First-principles data

formula & space group & functional & result \\
\hline
In$_2$Au$_2$O$_3$S$_3$ & #5 & PBE & cell volume V (20 atoms) 379.5 Å³ \\
Ga6AsSb5 & P3m1 & r2SCAN & unit-cell volume (Z = 1) 334.1 Å³; volume per atom 27.84 Å³ \\
BaVBiO6 & P312 & MS1 & cell volume (Z = 1) 143.6 Å³ \\
TiV$_4$MnRu$_2$ & #123 & r2SCAN & unit cell volume 108.1 Å³; number of atoms in the cell 8 \\
Bi2CuO4 & P4/ncc & PBEsol & volume of the unit cell 413.0 Å³; number of formula units Z 4 \\
Cs2Rb3NpS6 & C2/m & r2SCAN+rVV10 & cell volume 805.4 Å³; number of atoms in the cell 24 \\
monoclinic Hf₂TiMoO₈ & No. 8 & PBEsol & unit cell volume 320.6 Å³; number of atoms in the cell 24 \\
tin sesquioxide (Sn$_2$O$_3$) & #148 & vdW-DF3-opt2 & cell volume V (hexagonal axes, 30 atoms) 516.0 Å³ \\
SrSn3F12 & P21 & r2SCAN & unit cell volume 520.6 Å³; number of formula units Z 2; volume per atom 16.27 Å³ \\
TiIr$_2$ & #65 & r2SCAN & conventional cell volume (12 atoms) 174.9 Å³; volume per atom 14.58 Å³ \\
HoCuSeS & #156 & r2SCAN+rVV10 & unit cell volume 84.80 Å³; number of formula units Z 1; volume per atom 21.20 Å³ \\
delafossite ScCuO2 & R-3m & N12 & unit cell volume (hexagonal axes) 150.0 Å³; number of formula units Z 3 \\
Cs$_6$WAs$_4$ & #215 & r2SCAN & cell volume 580.6 Å³; number of atoms in the cell 11 \\
K6LaSb3 & Cmc21 & r2SCAN+rVV10 & unit cell volume (Z = 4) 1650 Å³; volume per atom 41.26 Å³ \\
ScAgCl$_4$ & #10 & PET-OMat-S+D3(BJ) (machine-learned potential) & volume of the unit cell (6 atoms) 147.7 Å³ \\
L10 CoPt & P4/mmm & r2SCAN & cell volume (2 atoms) 26.70 Å³; volume per atom 13.35 Å³ \\
MnNi$_2$ & #71 & r2SCAN & unit cell volume 68.28 Å³; number of formula units Z 2 \\
Pd$_2$InTe & #187 & r2SCAN+D3(BJ)-ATM+SOC & unit cell volume 81.82 Å³; number of formula units Z 1 \\
SrMgPt & #62 & r2SCAN & volume of the unit cell (Z = 4) 287.5 Å³ \\
GaAl3InBP6 & Cm & r2SCAN & volume of the conventional unit cell (24 atoms) 472.2 Å³ \\
Ba$_2$ZrTaO$_6$ & #225 & HSE06 & unit cell volume (40 atoms) 566.4 Å³ \\
NbMoSSe$_3$ & #156 & rev-vdW-DF2 & unit cell volume (6 atoms) 124.8 Å³; volume per atom 20.79 Å³ \\
La4Sb3 & I-43d & r2SCAN+rVV10 & volume of the conventional unit cell 906.1 Å³; number of atoms in the cell 28; volume per atom 32.36 Å³ \\
Bi$_2$MoO$_5$Cl$_2$ & #12 & r2SCAN+D4 & cell volume 681.6 Å³; number of atoms in the cell 40 \\